## BeSO₄ (beryllium sulphate) (P-43n)
r2SCAN results
unit-cell volume (36 atoms): 522.7 Å³
volume per atom: 14.52 Å³

## Ta₄Ti₅ (I4/mmm)
SG4 results
volume of the unit cell (18 atoms): 308.0 Å³
volume per atom: 17.11 Å³

## Ga₂AsSb (P3m1)
PET-MAD-S 1.6 (machine-learned potential) results
unit-cell volume (4 atoms): 103.4 Å³

## Rb₂Tl₈S₅ (C2/m)
r2SCAN+rVV10 results
volume of the conventional unit cell (30 atoms): 953.7 Å³
volume per atom: 31.79 Å³

## AlN (F-43m)
r2SCAN results
unit cell volume: 83.44 Å³
number of atoms in the cell: 8
volume per atom: 10.43 Å³

## Y₄MnOSe₆ (P6₃mc)
r2SCAN results
volume of the unit cell (Z = 2): 523.4 Å³
volume per atom: 21.81 Å³

## NaLaHf₂O₆ (Amm2)
MACE-MPA-0 (machine-learned potential) results
unit cell volume: 278.9 Å³
number of formula units Z: 2
volume per atom: 13.95 Å³

## Na₃PAs₂Cl₂ (Fmm2)
PET-OMAD-S (machine-learned potential) results
conventional cell volume: 767.2 Å³
number of atoms in the cell: 32